Calculated properties

r²SCAN gives Zr5In2N3 (R-3m, #166) (constrained to the Ti5In2N3 lattice) a density of states within about 0.2 eV of the Fermi level of 0.319 states/eV per atom.
r2SCAN+rVV10 predicts that Ag2Ga2S3Se (R3m, #160) has a density of states within about 0.2 eV of the Fermi level of 0.357 states/eV per atom.
WC gives ZnLi3 (I4/mmm) (on the lattice of ZnAl3) a density of states within about 0.2 eV of the Fermi level of 0.385 states/eV per atom and a mean Fermi velocity of 8.375 10⁵ m/s.
GGA-PBEsol gives Ta2WGe2 (P4/mbm) (-3% biaxial strain in the (001) plane) a density of states within about 0.2 eV of the Fermi level of 0.544 states/eV per atom, an energy relative to the unstrained cell of 32.19 meV/atom and a mean in-plane stress, positive in tension of -10.74 GPa.
AM05 gives Ru2CoAgAl6 (Amm2, #38) (external pressure of 15 GPa) a density of states within about 0.2 eV of the Fermi level of 0.349 states/eV per atom.
MS-PBEl gives cubic antiperovskite Ca3AuN a density of states within about 0.2 eV of the Fermi level of 0.535 states/eV per atom.
SCAN gives Ti4SbN2S (P-6m2) (on the lattice of Ti4AsN2S) a density of states within about 0.2 eV of the Fermi level of 0.348 states/eV per atom.